GGA-PBEsol run on V5Ru4Ni (P4/mmm) finished: unit-cell volume = 128.2 Å³, number of formula units Z = 1, volume per atom = 12.82 Å³
r²SCAN+U run on Ag2Cr4O13 (P1) finished: volume of the conventional unit cell (Z = 1) = 292.4 Å³
RPBE run on alpha-lithium zinc phosphate finished: cell volume V (Z = 32) = 2928 Å³
GGA-PBEsol run on Mg6Te5S (Pm) finished: cell volume V (Z = 1) = 375.2 Å³
r²SCAN run on CaIr5 (P6/mmm) finished: unit cell volume = 103.7 Å³, number of formula units Z = 1
LDA run on CdGeO2 (Pnma) finished: conventional cell volume = 228.4 Å³, number of atoms in the cell = 16
GGA-PBEsol run on Al3BSb4 (P-43m) finished: volume of the conventional unit cell (Z = 1) = 209.8 Å³
PET-OMat-S (machine-learned potential) run on In2GaAlSb4 (R3m) finished: volume of the unit cell (hexagonal axes) = 798.8 Å³, number of formula units Z = 3
HSE06 run on BaCa3S4 (Cmmm) finished: unit cell volume (16 atoms) = 409.7 Å³
GGA-PBEsol run on Mg2ZnS2Se (I4mm) finished: cell volume = 213.9 Å³, number of formula units Z = 2
HSE06 run on YLuZr6Cu4 (I4mm) finished: unit-cell volume = 490.9 Å³, number of atoms in the cell = 24, volume per atom = 20.45 Å³
GGA-PBEsol run on CdTlGaSe2Te2 (C2) finished: cell volume V (Z = 2) = 429.3 Å³
HSE06 run on Cs2ScI5 (P4/mmm) finished: volume of the conventional unit cell (Z = 1) = 414.0 Å³, volume per atom = 51.76 Å³
r²SCAN run on Li2NbBiO6 (R-3) finished: unit cell volume (hexagonal axes) = 335.2 Å³, number of formula units Z = 3
GGA-PBE run on CaCo2Si3 (P6/mmm) finished: unit-cell volume (18 atoms) = 253.6 Å³, volume per atom = 14.09 Å³
PET-OMat-S+D3(BJ) (machine-learned potential) run on CdZnSe2 (R3m) finished: conventional cell volume (hexagonal axes, 12 atoms) = 307.1 Å³
r²SCAN run on Ba2AgGaO4 (P4/mmm) finished: conventional cell volume (Z = 1) = 131.7 Å³
HSE06 run on BaHgInF7 (P1) finished: unit cell volume = 152.6 Å³, number of atoms in the cell = 10
r²SCAN+U run on CaVMoO6 (Cc) finished: cell volume V = 450.7 Å³, number of atoms in the cell = 36
r²SCAN run on Ga5P3Se3 (Pmm2) finished: unit cell volume = 246.2 Å³, number of formula units Z = 1, volume per atom = 22.38 Å³
r²SCAN+rVV10 run on Y4HgTe3 (Cmmm) finished: unit cell volume (Z = 2) = 462.6 Å³
r²SCAN+rVV10 run on In2ZrBr6 (P4/mnc) finished: volume of the unit cell (18 atoms) = 565.6 Å³
SCAN run on SrPdSb (P-6m2) finished: unit cell volume (Z = 1) = 79.78 Å³, volume per atom = 26.59 Å³
SevenNet-l3i5 (machine-learned potential) run on CaBi2TiO6 (R3) finished: unit cell volume (hexagonal axes) = 436.5 Å³, number of atoms in the cell = 30, volume per atom = 14.55 Å³